r²SCAN+U gives SrYPuO6 (space group P-31c, no. 163) a field gradient Vzz (O) of 4.97 ×10²¹ V/m², a field gradient's asymmetry (O) of 0.02, a quadrupole coupling size (O) of 3.08 MHz and a highest NQR line (O) of 0.923 MHz. r²SCAN with HSE06 band edges predicts that a Cu vacancy defect in SrCuScSe2S (space group Cmcm, no. 63) (in the growth limit that most favours this defect) has a formation energy with Fermi level in mid gap of -0.10 eV.